Computed values

TiPt$_2$Zn in No. 139 by r²SCAN => distance to the convex hull 0.0 meV/atom, atomisation energy per atom 5.29 eV per atom, Fermi-level density of states 0.15 per eV per atom, bare Sommerfeld coefficient 1.40 mJ/(mol K²), density ρ 14.26 g/cm^3, DFT+SOC formation energy -0.889 eV per atom
LaScIn$_2$ in No. 225 by r²SCAN => distance to the convex hull 71 meV/atom, atomisation energy per atom 3.73 eV per atom, Fermi-level density of states 0.55 per eV per atom, bare Sommerfeld coefficient 5.20 mJ/(mol K²), density ρ 6.41 g/cm^3
Pa3 Rb4 Se8 U1 in R-3m by r2SCAN+rVV10 => distance to the convex hull 19 meV/atom, atomisation energy per atom 4.78 eV per atom, Fermi-level density of states 0.35 per eV per atom, bare Sommerfeld coefficient 13.1 mJ/(mol K²), density ρ 6.43 g/cm^3, DFT+SOC formation energy -1.551 eV per atom
Ti4InSiC2 in P-6m2 by r²SCAN => distance to the convex hull 44 meV/atom, atomisation energy per atom 5.95 eV per atom, Fermi-level density of states 0.37 per eV per atom, bare Sommerfeld coefficient 7.04 mJ/(mol K²), density ρ 5.34 g/cm^3
La2CuAl in P21/m by r²SCAN => distance to the convex hull 27 meV/atom, atomisation energy per atom 4.12 eV per atom, Fermi-level density of states 0.52 per eV per atom, bare Sommerfeld coefficient 4.88 mJ/(mol K²), density ρ 5.68 g/cm^3
Y$_2$Pd$_6$B in No. 225 by r²SCAN => distance to the convex hull 5 meV/atom, atomisation energy per atom 5.18 eV per atom, Fermi-level density of states 1.07 per eV per atom, bare Sommerfeld coefficient 22.68 mJ/(mol K²), density ρ 9.43 g/cm^3
Gd$_2$IrAl$_4$Ge$_2$ in No. 139 by r²SCAN => distance to the convex hull 0.0 meV/atom, atomisation energy per atom 4.99 eV per atom, Fermi-level density of states 0.22 per eV per atom, bare Sommerfeld coefficient 4.59 mJ/(mol K²), density ρ 7.21 g/cm^3, DFT+SOC formation energy -0.842 eV per atom
MnCu$_5$Al$_6$ in No. 71 by r²SCAN => distance to the convex hull 33 meV/atom, atomisation energy per atom 3.91 eV per atom, Fermi-level density of states 0.22 per eV per atom, bare Sommerfeld coefficient 6.1 mJ/(mol K²), density ρ 5.72 g/cm^3
Y8CSe4S3 in R-3m by r²SCAN => distance to the convex hull 0.0 meV/atom, atomisation energy per atom 5.72 eV per atom, Fermi-level density of states 0.32 per eV per atom, bare Sommerfeld coefficient 12.2 mJ/(mol K²), density ρ 5.35 g/cm^3
Ag2MgSbS4 in I-4 by r2SCAN+rVV10 => distance to the convex hull 136 meV/atom, atomisation energy per atom 3.36 eV per atom, Fermi-level density of states 0.26 per eV per atom, bare Sommerfeld coefficient 4.96 mJ/(mol K²), density ρ 4.20 g/cm^3, DFT+SOC formation energy -0.444 eV per atom
ZrTiAg in No. 107 by r²SCAN => distance to the convex hull 30 meV/atom, atomisation energy per atom 4.47 eV per atom, Fermi-level density of states 0.50 per eV per atom, bare Sommerfeld coefficient 3.57 mJ/(mol K²), density ρ 7.14 g/cm^3
Sc2InGa2 in P4/mbm by r²SCAN => distance to the convex hull 0.0 meV/atom, atomisation energy per atom 3.87 eV per atom, Fermi-level density of states 0.55 per eV per atom, bare Sommerfeld coefficient 6.50 mJ/(mol K²), density ρ 5.77 g/cm^3